DFT results

r2SCAN meta-GGA gives cubic La3Pb [Pm-3m, No. 221] a volume of the conventional unit cell of 131.6 Å³ and a number of atoms in the cell of 4.

PET-MAD-S 1.6 (machine-learned potential) predicts that chalcopyrite ZnSiSb2 has a unit cell volume of 439.3 Å³ and a number of formula units Z of 4.

r2SCAN meta-GGA predicts that tetragonal Ti4VSi2B [I4/mcm, No. 140] has a cell volume V (32 atoms) of 438.4 Å³.

HSE06+D3 predicts that orthorhombic silicon monotelluride [Cmc21, No. 36] has a unit cell volume of 231.2 Å³ and a number of formula units Z of 4.

r2SCAN meta-GGA gives tetragonal ordered ZnSe0.5S0.25Te0.25 [I-42m, No. 121] a unit cell volume of 371.6 Å³, a number of atoms in the cell of 16 and a volume per atom of 23.22 Å³.

DFT (PBEsol) predicts that orthorhombic Au2Ag6Bi [Immm, No. 71] has a volume of the conventional unit cell (Z = 2) of 325.4 Å³ and a volume per atom of 18.08 Å³.

DFT (PBEsol) predicts that monoclinic Sc4PtZn [C2/m, No. 12] has a cell volume (Z = 2) of 241.0 Å³.

r2SCAN meta-GGA predicts that monoclinic Ag2ZnFe2S5 [Cc, No. 9] has a unit cell volume of 827.6 Å³ and a number of formula units Z of 4.

SevenNet-0 (machine-learned potential) gives Sc3AlInN5 [Cm] a unit cell volume of 224.7 Å³, a number of formula units Z of 2 and a volume per atom of 11.23 Å³.

rVV10 gives trigonal ZrHf2SSe5 [P3m1, No. 156] a unit cell volume (9 atoms) of 228.3 Å³ and a volume per atom of 25.36 Å³.

r²SCAN+D3(BJ) gives cubic cadmium oxide [Fm-3m, No. 225] a cell volume V of 103.0 Å³ and a number of formula units Z of 4.

r2SCAN meta-GGA gives RbCdYBr5Cl [P1] a unit cell volume (9 atoms) of 333.6 Å³.